r²SCAN+rVV10 gives hexagonal K₂NaSb (P6₃/mmc, No. 194) a unit cell volume (Z = 2) of 294.6 Å³.
PET-OMat-S (machine-learned potential) gives tetragonal Fe₉Pt₂Pd (P4/mmm, No. 123) a unit cell volume of 156.1 Å³, a number of atoms in the cell of 12 and a volume per atom of 13.01 Å³.
GFN1-xTB (tight binding) gives W3MoSe8 (Pmm2) a unit cell volume of 228.5 Å³ and a number of atoms in the cell of 12.
r²SCAN+rVV10 predicts that rhombohedral PbAl₃Te₄ (R-3m, No. 166) has a unit cell volume (hexagonal axes, 48 atoms) of 1586 Å³.
PW91 gives tetragonal CdAg₃ (I4/mmm, No. 139) a unit cell volume (Z = 2) of 145.9 Å³ and a volume per atom of 18.24 Å³.
vdW-DF-cx predicts that HgS (P63/mmc) has a unit cell volume (4 atoms) of 84.84 Å³.
r2SCAN predicts that orthorhombic HfSi₂GeO₈ (Cmm2, No. 35) has a unit cell volume of 223.2 Å³ and a number of formula units Z of 2.
LDA gives trigonal Pd₂In₃ (P-3m1, No. 164) a unit cell volume of 95.49 Å³ and a number of formula units Z of 1.
r2SCAN gives cubic NaSb (F-43m, No. 216) a unit cell volume (Z = 4) of 335.2 Å³ and a volume per atom of 41.91 Å³.
MACE-MPA-0 (machine-learned potential) predicts that rhombohedral Fe₃Ni₂ (R-3m, No. 166) has a unit cell volume (hexagonal axes) of 175.2 Å³ and a number of formula units Z of 3.
BEEF-vdW predicts that tetragonal CaCo₂SiPb (I4mm, No. 107) has a unit cell volume (Z = 2) of 186.7 Å³.
r2SCAN gives hexagonal Ta₃V₇Si₆ (P-62m, No. 189) a unit cell volume of 222.4 Å³ and a number of formula units Z of 1.
r2SCAN predicts that fluorite-type niobium dihydride (Fm-3m, No. 225) has a unit cell volume of 93.96 Å³ and a number of formula units Z of 4.
r2SCAN gives Zr2Ta3Si4 (P21/c) a unit cell volume of 297.0 Å³, a number of formula units Z of 2 and a volume per atom of 16.50 Å³.
r2SCAN gives orthorhombic Zr₂Mo₃C₅ (Cmcm, No. 63) a unit cell volume of 896.8 Å³ and a number of formula units Z of 8.
r2SCAN gives tetragonal Pd₁₂CuBi₃ (P4/mmm, No. 123) a unit cell volume (Z = 1) of 263.4 Å³ and a volume per atom of 16.46 Å³.
HSE06 predicts that tetragonal K₂AgAuH₆ (I4/mmm, No. 139) has a unit cell volume (Z = 2) of 302.4 Å³.
r2SCAN predicts that orthorhombic YScPtGa (Amm2, No. 38) has a unit cell volume (Z = 2) of 167.4 Å³.
PBEsol gives monoclinic In₂AlBN₄ (Pm, No. 6) a unit cell volume of 90.29 Å³ and a number of formula units Z of 1.
r²SCAN+U predicts that triclinic Na₂FeAlMo₂O₁₀ (P1, No. 1) has a unit cell volume of 843.5 Å³ and a number of atoms in the cell of 64.
PET-MAD-S 1.6 (machine-learned potential) gives tetragonal Hf₂MoAg (P4/mmm, No. 123) a unit cell volume (4 atoms) of 76.07 Å³.
r²SCAN+rVV10 gives Pb2SnNb3O9 (P-3m1) a unit cell volume of 198.3 Å³, a number of atoms in the cell of 15 and a volume per atom of 13.22 Å³.
r2SCAN predicts that tetragonal Mg₅Tl₂In₁₂Si₅As₄P₂₀ (I-42m, No. 121) has a unit cell volume of 2338 Å³ and a number of formula units Z of 2.
PET-OMat-S (machine-learned potential) gives tetragonal Sn₂GeSiN₄ (I-42m, No. 121) a unit cell volume of 219.6 Å³ and a number of formula units Z of 2.